At the r²SCAN level, K2BaAcF8 (I-4m2) shows a Drude plasma frequency of 0.53 eV, a Fermi velocity v_F (rms) of 0.35 ×10⁵ m/s, a resistivity–mean free path product (ρλ) of 67.6 ×10⁻¹⁶ Ω m², a minimum plasma frequency of 0.41 eV, a maximum plasma frequency of 0.58 eV and a ρλ along the most favorable axis of 57.5 ×10⁻¹⁶ Ω m².
At the r²SCAN level, LaNiPt (P-6m2) shows a Drude plasma frequency of 2.81 eV, a Fermi velocity v_F (rms) of 3.85 ×10⁵ m/s, a resistivity–mean free path product (ρλ) of 27.0 ×10⁻¹⁶ Ω m², a minimum plasma frequency of 2.67 eV, a maximum plasma frequency of 3.07 eV and a ρλ along the most favorable axis of 23.2 ×10⁻¹⁶ Ω m².
At the r²SCAN level, NbVIr6 (P-6m2) shows a Drude plasma frequency of 4.87 eV, a Fermi velocity v_F (rms) of 6.08 ×10⁵ m/s, a resistivity–mean free path product (ρλ) of 13.1 ×10⁻¹⁶ Ω m², a minimum plasma frequency of 4.56 eV, a maximum plasma frequency of 5.44 eV and a ρλ along the most favorable axis of 10.3 ×10⁻¹⁶ Ω m².
According to r²SCAN, La2Cu3 (Cmce) has a Drude plasma frequency of 3.13 eV, a Fermi velocity v_F (rms) of 3.35 ×10⁵ m/s, a resistivity–mean free path product (ρλ) of 17.7 ×10⁻¹⁶ Ω m², a minimum plasma frequency of 2.71 eV, a maximum plasma frequency of 3.81 eV and a ρλ along the most favorable axis of 13.0 ×10⁻¹⁶ Ω m².
At the r²SCAN+U level, Cu2AsO4 (I4_1/amd) shows a Drude plasma frequency of 1.97 eV, a Fermi velocity v_F (rms) of 2.01 ×10⁵ m/s, a resistivity–mean free path product (ρλ) of 27.1 ×10⁻¹⁶ Ω m², a minimum plasma frequency of 0.39 eV, a maximum plasma frequency of 2.40 eV and a ρλ along the most favorable axis of 18.4 ×10⁻¹⁶ Ω m².
At the r²SCAN level, Sc3MnZn2 (P4/mmm) shows a Drude plasma frequency of 3.36 eV, a Fermi velocity v_F (rms) of 2.85 ×10⁵ m/s, a resistivity–mean free path product (ρλ) of 13.8 ×10⁻¹⁶ Ω m², a minimum plasma frequency of 1.81 eV, a maximum plasma frequency of 3.91 eV and a ρλ along the most favorable axis of 10.6 ×10⁻¹⁶ Ω m².
At the r²SCAN+rVV10 level, Ba3Sn2Bi3 (C2/m) shows a Drude plasma frequency of 2.81 eV, a Fermi velocity v_F (rms) of 4.83 ×10⁵ m/s, a resistivity–mean free path product (ρλ) of 33.4 ×10⁻¹⁶ Ω m², a minimum plasma frequency of 1.92 eV, a maximum plasma frequency of 3.93 eV and a ρλ along the most favorable axis of 18.5 ×10⁻¹⁶ Ω m².
According to r²SCAN+rVV10, La6SbAs5 (C2/m) has a Drude plasma frequency of 0.50 eV, a Fermi velocity v_F (rms) of 3.04 ×10⁵ m/s, a resistivity–mean free path product (ρλ) of 663 ×10⁻¹⁶ Ω m², a minimum plasma frequency of 0.49 eV, a maximum plasma frequency of 0.50 eV and a ρλ along the most favorable axis of 655 ×10⁻¹⁶ Ω m².
At the r²SCAN level, Fe2IrCu (Cmmm) shows a Drude plasma frequency of 4.11 eV, a Fermi velocity v_F (rms) of 4.12 ×10⁵ m/s, a resistivity–mean free path product (ρλ) of 12.9 ×10⁻¹⁶ Ω m², a minimum plasma frequency of 2.20 eV, a maximum plasma frequency of 4.89 eV and a ρλ along the most favorable axis of 9.44 ×10⁻¹⁶ Ω m².
At the r²SCAN level, La2Mg4NiRu (Amm2) shows a Drude plasma frequency of 2.69 eV, a Fermi velocity v_F (rms) of 3.14 ×10⁵ m/s, a resistivity–mean free path product (ρλ) of 23.0 ×10⁻¹⁶ Ω m², a minimum plasma frequency of 2.39 eV, a maximum plasma frequency of 3.09 eV and a ρλ along the most favorable axis of 18.3 ×10⁻¹⁶ Ω m².
At the r²SCAN level, Sc3HfNi8 (R3m) shows a Drude plasma frequency of 2.82 eV, a Fermi velocity v_F (rms) of 2.19 ×10⁵ m/s, a resistivity–mean free path product (ρλ) of 16.0 ×10⁻¹⁶ Ω m², a minimum plasma frequency of 2.51 eV, a maximum plasma frequency of 2.96 eV and a ρλ along the most favorable axis of 14.9 ×10⁻¹⁶ Ω m².
According to r²SCAN, Hf3Pt12In (P4/mmm) has a Drude plasma frequency of 2.51 eV, a Fermi velocity v_F (rms) of 3.71 ×10⁵ m/s, a resistivity–mean free path product (ρλ) of 31.3 ×10⁻¹⁶ Ω m², a minimum plasma frequency of 2.25 eV, a maximum plasma frequency of 2.62 eV and a ρλ along the most favorable axis of 28.7 ×10⁻¹⁶ Ω m².
According to r²SCAN+rVV10, Ca6As2N (P2_1/c) has a Drude plasma frequency of 0.42 eV, a Fermi velocity v_F (rms) of 1.72 ×10⁵ m/s, a resistivity–mean free path product (ρλ) of 534 ×10⁻¹⁶ Ω m², a minimum plasma frequency of 0.37 eV, a maximum plasma frequency of 0.49 eV and a ρλ along the most favorable axis of 429 ×10⁻¹⁶ Ω m².
At the r²SCAN level, Rh3PdSi2 (Pmc2_1) shows a Drude plasma frequency of 3.20 eV, a Fermi velocity v_F (rms) of 3.07 ×10⁵ m/s, a resistivity–mean free path product (ρλ) of 16.4 ×10⁻¹⁶ Ω m², a minimum plasma frequency of 2.51 eV, a maximum plasma frequency of 4.23 eV and a ρλ along the most favorable axis of 10.4 ×10⁻¹⁶ Ω m².
At the r²SCAN level, LaNi3Cu2 (P6/mmm) shows a Drude plasma frequency of 3.73 eV, a Fermi velocity v_F (rms) of 3.69 ×10⁵ m/s, a resistivity–mean free path product (ρλ) of 14.0 ×10⁻¹⁶ Ω m², a minimum plasma frequency of 3.15 eV, a maximum plasma frequency of 4.67 eV and a ρλ along the most favorable axis of 10.4 ×10⁻¹⁶ Ω m².
According to r²SCAN, Ba2Ag7In (P-4m2) has a Drude plasma frequency of 4.24 eV, a Fermi velocity v_F (rms) of 6.97 ×10⁵ m/s, a resistivity–mean free path product (ρλ) of 20.0 ×10⁻¹⁶ Ω m², a minimum plasma frequency of 3.62 eV, a maximum plasma frequency of 4.51 eV and a ρλ along the most favorable axis of 17.6 ×10⁻¹⁶ Ω m².